According to DFT (r2SCAN), Pu2C3-type Gd2C3 has an elastic stiffness constant C11 of 230 GPa, an elastic stiffness constant C12 of 60.2 GPa and an elastic stiffness constant C44 of 63.0 GPa.
At the DFT (r2SCAN) level, cubic Co3NiN in Pm-3m, #221 shows an elastic stiffness constant C11 of 423 GPa, an elastic stiffness constant C12 of 107 GPa and an elastic stiffness constant C44 of 81.7 GPa.